[HSE06] monoclinic Mn8La7CaO24 in Pm: computed E_g (one spin channel) = 5.01 eV
[PBE0] monoclinic gallium oxide, Mg_Ga-C_O pair: association energy ((C_O-Mg_Ga)^2+ from C_O^3+ + Mg_Ga^-, positive if bound) = 1.13 eV, association energy ((C_O-Mg_Ga)^0 from C_O^+ + Mg_Ga^-, positive if bound) = 0.41 eV, association energy ((C_O-Mg_Ga)^- from C_O^0 + Mg_Ga^-, positive if bound) = -1.06 eV, association energy ((C_O-Mg_Ga)^2- from C_O^- + Mg_Ga^-, positive if bound) = -1.19 eV
[PBEsol+DMFT at 600 K with a fixed double counting] monoclinic Co4Fe5Ge in C2/m: magnetic-ion share of the DMFT DOS at the gap edge where that share is smaller (0 if gapless or if a wide band sets the gap) = 0.00 %
[r2SCAN] trigonal sodium scandium tetrafluoride (NaScF4) in P3_1: electron mass m* in the basal (ab) plane = 18 mₑ, electron effective mass along c = 7.2 mₑ
[r2SCAN] tetragonal Cu4Pt4Rh in I4/mmm: Rh 4d PDOS per atom integrated over occupied states = 8.4, band center ε_4d − E_F of occupied Rh states = -2.27 eV, Pt 5d PDOS per atom integrated over occupied states = 9.0, band center ε_5d − E_F of occupied Pt states = -3.32 eV, Cu 3d PDOS per atom integrated over occupied states = 9.7, band center ε_3d − E_F of occupied Cu states = -2.51 eV
[PBEsol] orthorhombic Ru2LuGeSi in Fmm2: average DOS within approximately ±0.4 eV of the Fermi level = 0.503 states/eV per atom, maximum zone-centre vibrational frequency of the computational cell = 406.1 cm-1
[r2SCAN+rVV10 with HSE06 band edges] orthorhombic AlSr3As3 in Cmce, point defect As_i, under the most favorable growth conditions for the defect: defect formation energy with E_F halfway between the VBM and CBM = 2.10 eV
[r2SCAN] hexagonal GaFe3Ta2 in P6_3/mmc: shear modulus of elasticity = 106 GPa, E = 267 GPa, ν = 0.26, mass per unit volume = 12.1 g/cm^3, K = 188 GPa, A^U = 0.45
[HSE06 with spin-orbit coupling where it matters, averaged at 300 K, over all directions] trigonal hafnium molybdate (HfMo2O8) in P-3m1: average hole effective mass (HSE06) = 4.76 mₑ
[PBEsol] InAl3As2Sb2 in R3m, at 6 GPa: wavenumber of the lowest-lying optical phonon at the Brillouin zone centre (negative if imaginary) = 32.94 cm-1
[r2SCAN with HSE06 band edges] monoclinic samarium iodate (Sm(IO3)3) in P2_1/c, point defect N_O, reduced coordinates (0.36, 0.66, 0.05), position 4e: zero-phonon line for hole capture in charge state -1 = 2.76 eV, relaxation energy for hole capture in charge state -1 = 1.36 eV, emission peak energy for radiative hole capture in charge state -1 = 1.40 eV, 300 K emission peak width (FWHM) for capture of a VBM hole by the -1 charge state = 0.67 eV
[r2SCAN+U shifted to the HSE06 gap] tetragonal CrIn2MgF6 in I4/mmm: computed absorption threshold measured from the band-gap energy = 1.40 eV, direct-transition absorption onset at α = 10 × 10⁴ cm⁻¹ = 5.03 eV, 589 nm absorption coefficient due to k-conserving transitions = 0.00 per μm, maximum theoretical PV efficiency for a 0.5-micrometer-thick absorber (direct absorption only) = 1.3 %
[TPSS] cubic PtRhV6 in Pm-3, point defect Co_Rh, 1 out of 4: average DOS within approximately ±0.4 eV of the Fermi level = 1.154 states/eV per atom
[r2SCAN] V2Ru3Ga in P4/mmm: incompressibility = 249 GPa
[HSE06] Ba3S4I2 in C2/c, I vacancy: charge-state transition level (+/−) referenced to the VBM = 1.35 eV, charge-state transition level (+/−) under the CBM = 1.91 eV
[MACE-MPA-0 (machine-learned potential)] rhombohedral IrY6O12 in R-3: wavenumber of the lowest-lying optical phonon at the Brillouin zone centre (negative if imaginary) = 102.5 cm-1